Calculated properties

Within r²SCAN+rVV10, Pm-3m YbHg(110) on F-43m InSb(110) (remark: this method failed a lab check: work of separation) is found to have an ideal work of separation of 1.30 J/m^2.
the SrTiO₃(100)/Bi₂TeO₆(010) interface was studied in r²SCAN+rVV10, where its ideal work of separation equals 1.69 J/m^2, its shortest distance across the interface equals 2.00 Å and its interfacial dipole equals -0.835 eV.
the CuBr(110)/ZnCr₂O₄(110) interface, fit 2 was studied in r²SCAN+rVV10, where its ideal work of separation equals 1.39 J/m^2, its shortest distance across the interface equals 1.82 Å and its interfacial dipole equals 0.140 eV.
the NiSi₂(110)/AlN(112̄0) interface was studied in r²SCAN+rVV10 (remark: this method failed a lab check: work of separation), where its ideal work of separation equals 1.80 J/m^2.
Within r²SCAN+rVV10, the TiAl(001)/InPS₄(100) interface (remark: this method failed a lab check: work of separation) is found to have an ideal work of separation of 3.48 J/m^2.